r2SCAN predicts that triclinic KPu(SO4)2 (P-1) has a ΔE to next VB (same spin) of 0.00 eV and a magnitude of the VBM offset between spin channels of 2.62 eV.

r2SCAN predicts that hexagonal Zr4CuC2S (P-6m2) has an incompressibility K of 138 GPa.

r2SCAN+rVV10 gives monoclinic Zn3PAt3 (Pm) a ΔE_hull of 4 meV/atom, a theoretical density of 6.55 g/cc and a SOC-corrected formation energy of -0.311 eV atom⁻¹.

r2SCAN+rVV10 predicts that orthorhombic Cs2VTe3 (Cmcm) has an EFG tensor eigenvalue V_zz for Cs of 6.29 ×10²¹ V/m², an asymmetry parameter of the electric field gradient at Cs of 0.67, a magnitude of the Cs quadrupole coupling constant of 0.522 MHz, a highest zero-field quadrupole resonance frequency of the Cs nuclei of 0.107 MHz, an EFG tensor eigenvalue V_zz for V of 7.65 ×10²¹ V/m² and an asymmetry parameter of the electric field gradient at V of 0.02.

r2SCAN predicts that hexagonal La2AuZnGe2 (P-6m2) has a volume per atom of 23.8 Å3/atom.

r2SCAN predicts that Sr5V3O12F (P63/m) has an elastic constant C11 of 119 GPa, an elastic constant C12 of 47.2 GPa, an elastic constant C13 of 51.2 GPa, an elastic constant C33 of 152 GPa and an elastic constant C44 of 28.7 GPa.

r2SCAN+rVV10 shifted to the HSE06 gap predicts that Cs2AgIrCl6 (Fm-3m) has an α_direct at λ = 589 nm of 0.00 per μm and a theoretical maximum power conversion efficiency of a 0.5 μm thick solar cell from direct absorption of 3.0 %.

HSE06 predicts that hexagonal ordered Ti1.5Zr0.5BiP (P-6m2) has a volume per atom of 19.2 Å3/atom.